First-principles data

Task: estimate the PBEsol+DMFT result for Ru3Co2 intermetallic in No. 139 (-2.4% uniaxial deformation along [001]).
Answer: Sommerfeld coefficient 32.960 mJ/(mol K²)

Task: estimate the DFT-r2SCAN result for CaCu5-type NdPt5.
Answer: CV at 50 K 73.8 J/(mol K), CV at 100 K 118.2 J/(mol K), CV at 200 K 140.4 J/(mol K), CV at 298 K 145.2 J/(mol K), CV at 600 K 148.8 J/(mol K) and CV at 1000 K 149.4 J/(mol K)